Calculated properties

When a neutral Cl interstitial in KLiPdCl6 (P312) (27-atom cell, from the pure elements) is calculated with MACE-MPA-0 (machine-learned potential), the defect formation energy is 0.20 eV. When the neutral As self-interstitial in La$_2$Ir$_4$GeAs$_3$ (P$\bar{4}$m2) (30-atom supercell, referenced to the pure elements) is calculated with DFT-PBEsol, the defect formation energy is 3.21 eV. We ran DFT (LDA) on neutral Mo on the Ge site (next to 4 Ge, 3 Mo and 1 Ta) in TaMo$_3$Ge$_7$Si (Pm) (24-atom supercell, referenced to the pure elements) (remark: doubtful: it includes the strain energy of another functional's geometry) and found that its defect formation energy is 2.12 eV. When neutral Ga on the Pd site (site 1 of 3) in intermetallic La$_2$Pd$_3$NiGa$_2$ (P3m1) (32-atom supercell, referenced to the pure elements) is calculated with DFT-PBEsol, the defect formation energy is 0.77 eV. We ran DFT-r2SCAN on a neutral F vacancy in Y$_4$TiSi$_2$O$_9$F$_6$ (Cmcm) (Wyckoff position 4c at (0, 0.3, 0.25), F-rich limit) and found that its defect formation energy is 4.78 eV. We ran WC on a neutral O vacancy (site 3 of 4) in LiFeSiO$_4$ (Pc) (28-atom supercell, referenced to the pure elements) (remark: doubtful: it includes the strain energy of another functional's geometry) and found that its defect formation energy is 5.31 eV. When a neutral Ge vacancy in Rh2ZnGe (Fm-3m) (32-atom cell, from the pure elements) is calculated with r2SCAN+SOC (remark: doubtful), the defect formation energy is 0.72 eV. We ran SevenNet-0 (machine-learned potential) on a neutral Co vacancy (next to 4 Co and 4 Fe) in intermetallic Fe$_3$Co$_4$ (R3m) (Co-rich limit, 28-atom supercell) and found that its defect formation energy is 1.20 eV. We ran r2SCAN+D3(BJ) on a neutral Bi vacancy (site 1 of 2) in InBi$_4$Te$_7$ (indium bismuth telluride) (P$\bar{3}$m1) (36-atom supercell, referenced to the pure elements) and found that its defect formation energy is 0.78 eV. When a neutral O interstitial in Ag4Cu3 (I4mm) (35-atom cell, Ag-rich) is calculated with DFT-PBEsol, the defect formation energy is -0.25 eV. We ran rev-vdW-DF2 on a neutral strontium-site vacancy (9-fold site) in AuNSr6 (No. 12) (32-atom cell, from the pure elements) (remark: doubtful: it includes the strain energy of another functional's geometry) and found that its defect formation energy is 1.38 eV. When a neutral Hf vacancy (next to 3 C and 3 N) in CrHfCN (P3m1) (48-atom supercell, referenced to the pure elements) is calculated with DFT-r2SCAN (remark: doubtful), the defect formation energy is 6.72 eV. We ran DFT-r2SCAN on a neutral P vacancy (site 2 of 2) in Zr$_4$P$_3$S (R$\bar{3}$m) (32-atom supercell, referenced to the pure elements) and found that its defect formation energy is 3.42 eV. We ran DFT-r2SCAN on a neutral S vacancy in LuCuHfS4 (P4122) (S-rich) and found that its defect formation energy is 3.41 eV. When a neutral Te vacancy in Ca$_4$Zn$_4$As$_2$Te$_3$Se$_2$ (P$\bar{3}$m1) (Te-rich growth conditions) is calculated with r2SCAN+rVV10, the defect formation energy is 3.78 eV. We ran OFR2 on neutral B at an interstitial site in intermetallic Pt$_7$Cu$_2$ (P$\bar{3}$1m) (Pt-rich limit, 27-atom supercell) (remark: doubtful: it includes the strain energy of another functional's geometry) and found that its defect formation energy is -0.15 eV. When neutral H at an interstitial site in Na$_2$SrPbCl$_6$ (sodium strontium lead chloride) (R3) (40-atom supercell, referenced to the pure elements) is calculated with DFT-r2SCAN, the defect formation energy is 2.84 eV. We ran rev-vdW-DF2 on a neutral Ru vacancy (next to 4 Al, 2 Nb and 2 Ti) in intermetallic TiNb$_2$Ru$_6$Al$_3$ (I4/mmm) (24-atom supercell, referenced to the pure elements) (remark: doubtful: it includes the strain energy of another functional's geometry) and found that its defect formation energy is 2.24 eV. When a neutral Ge vacancy (next to 4 Ni, 4 Pd and 1 Si) in PdNi$_2$Ge$_2$Si (P4mm) (24-atom supercell, referenced to the pure elements) is calculated with PET-OMat-S (machine-learned potential), the defect formation energy is -0.25 eV. When neutral Cu on the Si site in Cu$_6$InSi (copper indium silicide) (Pmm2) (32-atom supercell, referenced to the pure elements) is calculated with DFT-PBEsol, the defect formation energy is 0.54 eV. We ran DFT-r2SCAN on a neutral O vacancy in shannonite (dilead oxide carbonate) (Wyckoff 4a, (x, y, z) = (0.04, 0.82, 0.07), O-rich chemical potentials) and found that its defect formation energy is 3.68 eV. When a neutral Ga vacancy in Ba2GaTaO6 (Fm-3m) (Ga-rich) is calculated with DFT-r2SCAN, the defect formation energy is 9.48 eV. When a neutral Sr vacancy (site 3 of 3) in BaSr7Ti8O24 (Pm-3m) (40-atom cell, from the pure elements) is calculated with DFT-r2SCAN, the defect formation energy is 9.63 eV. When a neutral H vacancy (6-fold site) in Rb$_5$H$_3$Cl$_2$ (C2/m) (30-atom supercell, referenced to the pure elements) is calculated with DFT-PBEsol, the defect formation energy is 0.90 eV. We ran r2SCAN+SOC on a neutral H interstitial in La3Bi2Te (Immm) (30-atom cell, from the pure elements) (remark: doubtful: it includes the strain energy of another functional's geometry) and found that its defect formation energy is 0.12 eV. We ran DFT-r2SCAN on a neutral Sn vacancy in ZrCuSn2 (P4/nmm) (site 2b at 0.75 0.25 0.5, Sn-rich) and found that its defect formation energy is 0.89 eV. When neutral S on the Hg site in Mg$_3$HgS$_4$ (magnesium mercury sulfide) (Cmmm) (32-atom supercell, referenced to the pure elements) is calculated with DFT-HSE06 (remark: doubtful: it includes the strain energy of another functional's geometry), the defect formation energy is 1.91 eV. We ran BLYP on a neutral Al vacancy (14-fold site) in Ru2IrNiAl4 (R-3m) (32-atom cell, from the pure elements) (remark: doubtful: it includes the strain energy of another functional's geometry) and found that its defect formation energy is 2.75 eV. When a neutral aluminum-site vacancy in AlCu2Te4Zn (No. 121) (32-atom cell, from the pure elements) is calculated with DFT-PBEsol, the defect formation energy is 2.52 eV. We ran DFT-r2SCAN on a neutral Ni vacancy in Ni4Al3Ge (Im-3m) (Ni-rich) and found that its defect formation energy is 0.75 eV. We ran DFT-r2SCAN on a neutral O vacancy in cubic double perovskite Ba$_2$CaMoO$_6$ (O-rich growth conditions) and found that its defect formation energy is 4.42 eV. We ran DFT-HSE06 on a neutral Pd vacancy (4-fold site) in intermetallic Sr$_2$PtPd$_3$Ga$_4$ (P$\bar{4}$m2) (30-atom supercell, referenced to the pure elements) (remark: doubtful: it includes the strain energy of another functional's geometry) and found that its defect formation energy is 1.24 eV.